Computed values

Crystal, Space group, Method, Result
triclinic Nd2Cu(SO4)2(TeO3)2, P-1, r²SCAN, isochoric heat capacity (50 K) 80 J/(mol K); isochoric heat capacity (100 K) 183 J/(mol K); isochoric heat capacity (200 K) 302 J/(mol K); isochoric heat capacity (298 K) 372 J/(mol K); isochoric heat capacity (600 K) 466 J/(mol K); isochoric heat capacity (1000 K) 500 J/(mol K)
hexagonal Mn4ZnC2P, P-6m2, r²SCAN, energy above hull 123 meV/atom; cohesive energy 4.26 eV/atom; states at Fermi level 0.19 per eV per atom; unenhanced Sommerfeld coefficient 3.52 mJ/(mol K²); density 6.43 g/cm³
tetragonal intermetallic NiPdPtCu, I-4m2, r²SCAN, energy above hull 25 meV/atom; cohesive energy 4.68 eV/atom; states at Fermi level 0.68 per eV per atom; unenhanced Sommerfeld coefficient 6.40 mJ/(mol K²); density 13.34 g/cm³; formation energy with spin-orbit coupling -0.096 eV/atom
SrCu2In3, Cmcm, r²SCAN, energy above hull 79 meV/atom; cohesive energy 3.06 eV/atom; states at Fermi level 0.21 per eV per atom; unenhanced Sommerfeld coefficient 2.94 mJ/(mol K²); density 6.93 g/cm³
hexagonal titanium gallium arsenide (Ti6Ga2As), P-62m, PBEsol+DMFT, electronic heat capacity coefficient γ 22.914 mJ/(mol K²)
La7YCo3, P3m1, r²SCAN, energy above hull 110 meV/atom; cohesive energy 4.12 eV/atom; states at Fermi level 1.15 per eV per atom; unenhanced Sommerfeld coefficient 29.8 mJ/(mol K²); density 5.88 g/cm³
tetragonal intermetallic LaPd5Au2, I4/mmm, r²SCAN, energy above hull 53 meV/atom; cohesive energy 4.37 eV/atom; states at Fermi level 0.26 per eV per atom; unenhanced Sommerfeld coefficient 4.80 mJ/(mol K²); density 12.7 g/cm³; formation energy with spin-orbit coupling -0.457 eV/atom
orthorhombic intermetallic YMg5Ag2, Immm, r²SCAN, energy above hull 25 meV/atom; cohesive energy 2.45 eV/atom; states at Fermi level 0.46 per eV per atom; unenhanced Sommerfeld coefficient 8.64 mJ/(mol K²); density 4.02 g/cm³
orthorhombic vanadium molybdenum phosphide (VMoP2), Pmc21, r²SCAN, energy above hull 59 meV/atom; cohesive energy 5.03 eV/atom; states at Fermi level 0.46 per eV per atom; unenhanced Sommerfeld coefficient 4.32 mJ/(mol K²); density 6.17 g/cm³
tetragonal intermetallic CaLaIn2, P4/mmm, r²SCAN, energy above hull 18 meV/atom; cohesive energy 3.31 eV/atom; states at Fermi level 0.52 per eV per atom; unenhanced Sommerfeld coefficient 4.88 mJ/(mol K²); density 5.65 g/cm³
monoclinic hafnium tin oxide (Hf3SnO8), P2, "r2SCAN, quasi-harmonic to first order, at constant pressure, with the electrons' part, if any", heat capacity at constant pressure at 300 K by r2SCAN 229 J/(mol K)
trigonal ordered Sr0.25Ca0.75Zn2, P3m1, r²SCAN, energy above hull 37 meV/atom; cohesive energy 1.91 eV/atom; states at Fermi level 0.43 per eV per atom; unenhanced Sommerfeld coefficient 3.03 mJ/(mol K²); density 5.02 g/cm³